Computed values

r²SCAN predicts that Mn$_2$Pa (Fd$\bar{3}$m, cubic) (elements: metals) has a lowest energy change on exchanging the positions of two dissimilar atoms of 1.85 eV.
r²SCAN gives Ho5Os2Te2 (Cmcm) (elements: metals) (remark: another defect is cheaper) a lowest energy change on exchanging the positions of two dissimilar atoms of 2.06 eV.
r²SCAN predicts that Ba$_4$IrO$_6$ (R$\bar{3}$c, rhombohedral) has a lowest energy change on exchanging the positions of two dissimilar atoms of 1.60 eV.
r²SCAN gives La2WN4 (Aea2) (elements: metals) a lowest energy change on exchanging the positions of two dissimilar atoms of 4.84 eV.
r²SCAN gives Co$_2$TaZn (Fm$\bar{3}$m, cubic) (elements: metals) a lowest energy change on exchanging the positions of two dissimilar atoms of 1.66 eV.
HSE gives As$_3$O$_8$Tl (P$\bar{3}$, trigonal) a lowest energy change on exchanging the positions of two dissimilar atoms of 3.60 eV.
r²SCAN predicts that Rh$_7$Sc (Fm$\bar{3}$m, cubic) has a lowest energy change on exchanging the positions of two dissimilar atoms of 1.65 eV.